Simulation summary

monoclinic CsPuGeSe₃ (P2₁/m) was studied in r²SCAN+rVV10 shifted to the HSE06 gap, where its calculated offset of the absorption onset above the band gap equals 0.26 eV, its direct optical absorption onset E_onset at 10 μm⁻¹ equals 2.27 eV, its direct-transition absorption coefficient α(589 nm) equals 4.8 per μm and its photovoltaic efficiency limit of a 0.5 μm film from direct optical transitions equals 26.2 %.

monoclinic SrGaTaO₅ (C2/c) was studied in r²SCAN, where its frequency of the strongest IR mode equals 547 cm^-1, its infrared intensity IIR of the strongest IR-active phonon equals 1735 km/mol, its total intensity of the IR-active modes equals 8926 km/mol and its highest infrared-active longitudinal optical mode frequency equals 800 cm^-1.

rhombohedral SrNiF₆ (R-3m) was studied in PBEsol, where its lowest optical phonon frequency at Γ (imaginary shown as negative) equals -41.88 cm^-1, its orientationally averaged electronic relative permittivity εr,∞ equals 3.347, its n_avg (long-wavelength limit, mean over directions) equals 1.830 and its optical anisotropy Δn (ne − no) equals 0.128.

Within r²SCAN, VS (P63/mmc) (at 300 K) is found to have a median mean free path Λ of thermal energy carriers of 66 nm, a median group velocity of heat-carrying phonons of 3.6 km s⁻¹ and a median lifetime of heat-carrying phonons of 16 ps.

Within r²SCAN, tetragonal CrFeIr₆ (P4/mmm) (remark: metallic, and in good metals electrons carry most of the heat) is found to have a B/G of 1.65, a longitudinal speed of sound of 5.40 km s⁻¹, a transverse elastic wave velocity vt of 3.13 km s⁻¹, an average sound velocity of 3.47 km s⁻¹, a ΘD of 431 K and a glass limit of κ_lat of 1.1 W/m-K.

Ca2Au4GaGe3 (P-4m2) (at 2 GPa) was studied in r²SCAN (remark: doubtful: the average over energy may be far from the value at the Fermi level itself, and can even change the other way), where its density of states within about 0.2 eV of the Fermi energy equals 0.382 states/eV per atom.

MgAg4As2 (R-3m) was studied in PET-OMat-S (machine-learned potential), where its C11 equals 92.19 GPa, its C12 equals 92.34 GPa, its C13 equals 48.76 GPa, its C33 equals 76.32 GPa and its C44 equals 5.62 GPa.

cubic NaTl₂GaF₆ (Fm-3m) was studied in HSE06, where its calculated smallest valence-to-conduction band separation at the same k-point equals 5.59 eV, its calculated band gap including spin-orbit coupling equals 5.38 eV and its calculated lowest direct energy gap with spin–orbit effects equals 5.38 eV.

Within r²SCAN, orthorhombic Fe₅Pd₆Pt (Immm) is found to have a size of the spin moment per iron atom with spin-orbit interaction included of 3.33 Bohr magnetons, a size of the spin moment per palladium atom with spin-orbit interaction included of 0.37 Bohr magnetons, a size of the spin moment per platinum atom with spin-orbit interaction included of 0.37 Bohr magnetons and a total spin moment (SOC included) of 18.51 μB per formula unit.

Ca2AcUS6 (R3) was studied in HSE06, where its calculated smallest valence-to-conduction band separation at the same k-point equals 2.79 eV.

Within PET-OMat-S (machine-learned potential), hexagonal LiCaAs (P-6m2) (remark: without LO-TO splitting) is found to have a highest Γ-point phonon frequency of 438 cm^-1.

The neutral point defect V(Cu) in tetragonal SrPtCuAs₂ (P4/nmm) (calculated in a cell of 30 atoms) was studied in PBEsol, where its density of states within about 0.4 eV of the Fermi energy equals 0.321 states/eV per atom.

orthorhombic Mo₂CoB₂ (Immm) was studied in r²SCAN, where its mean Bader charge on molybdenum atoms equals 0.84 e, its mean Bader charge on cobalt atoms equals -0.25 e and its mean Bader charge on boron atoms equals -0.72 e.

orthorhombic BaMgP₂ (Pnma) was studied in r²SCAN+rVV10, where its ΔEf equals -1.0 eV atom⁻¹.

The point defect V(Sc) in monoclinic YSc₃O₆ (P2₁/m) (on the 2e position, fractional coordinates 0.45, 0.25, 0.33) was studied in r²SCAN with HSE06 band edges (remark: further charges may be stable), where its no-phonon line energy for electron trapping by the defect in charge state -2 equals 2.93 eV, its relaxation energy for electron capture in charge state -2 equals 1.12 eV, its mean phonon energy ħω for electron capture at q = -2 equals 59 meV, its lower bound to the Huang-Rhys S factor for electron capture at a centre in charge state -2 equals 19.1, its classical electron capture barrier ΔEb (initial charge -2) equals 0.73 eV and its vertical emission energy for radiative electron capture by the -2 state equals 1.81 eV.

Within r²SCAN, Pd6AgAu (C2/m) is found to have a dNN(Pd–Ag) of 2.79 Å, a smallest palladium–palladium separation d_min of 2.79 Å and a dNN(Pd–Au) of 2.80 Å.

Within PBEsol, hexagonal FrLuSe₂ (P6₃/mmc) is found to have a total (electronic + ionic) dielectric constant of 13.

Within r²SCAN, BeB2N2 (R-3m) is found to have a magnetic moment per atom of 0.0 Bohr magnetons per atom.

Within r²SCAN with HSE06 band edges, S vacancy in Ag2Al2TeS3 (C2) (site 4c at 0.25 0.29 0.7, in the growth that favours it most) is found to have a defect formation energy at mid-gap of 1.61 eV.

tetragonal Sr₄Ag₆AlGaSn₈ (I-42m) was studied in PET-OMat-S (machine-learned potential), where its maximum zone-centre vibrational frequency of the computational cell equals 225.0 cm^-1.

NaZr2AsTe2 (R-3m) was studied in PBEsol + SOC, where its superconducting Tc for a Coulomb pseudopotential of 0.10 equals 1.0 K and its superconducting Tc for a Coulomb pseudopotential of 0.16 equals 0.21 K.

Within HSE06, monoclinic Ba₆Bi₂SbAs (P2₁/c) is found to have a calculated bandgap energy of 1.1 eV.

tetragonal La₂FeIr₄P₃ (P-4m2) was studied in r²SCAN, where its calculated band gap including spin-orbit coupling equals 0.00 eV.

Within r²SCAN, orthorhombic MnAlB (Cmcm) is found to have a G of 106 GPa and an E of 249 GPa.

orthorhombic KCuZnF₆ (Imma) was studied in r²SCAN, where its effective mass of holes in the a direction equals 1.1 m₀, its effective mass of holes in the c direction equals 4.1 m₀ and its hole effective mass along b equals 8.5 m₀.

Within r²SCAN+U, Ni5VO4(BO3)2 (Pmc21) is found to have a G of 80.8 GPa, an E of 212 GPa, a Poisson ratio of 0.31, a ρ_calc of 5.22 g/cm^3, a bulk modulus under hydrostatic loading of 189 GPa and an AU of 0.81.

Within r²SCAN, orthorhombic MnPtZn₂ (Pmmn) is found to have a d ln M/d ln V of 0.42 and a bulk modulus under hydrostatic loading of 139 GPa.

Within r²SCAN, against HSE06's band edges, Zn on Sc's site in La3Sc5O12 (Ia-3d) is found to have an EA − EV of 1.15 eV.

Within r²SCAN, La6C2NS3 (C2/m) is found to have a bulk modulus of 94 GPa.

tetragonal Li₂HgGeSe₄ (I-42m) was studied in r²SCAN+rVV10, where its ΔEf equals -0.7 eV atom⁻¹.

Within r²SCAN, orthorhombic Sr₄Au₃Al (Pmm2) is found to have a Fermi-level DOS including spin-orbit effects of 0.73 per eV per atom.

Within HSE06 + SOC, rhombohedral CdZnSe₂ (R3m) is found to have a Sa (undoped, 900 K) of -584 uV/K and an undoped thermopower at 900 K with ∇T along c of -795 uV/K.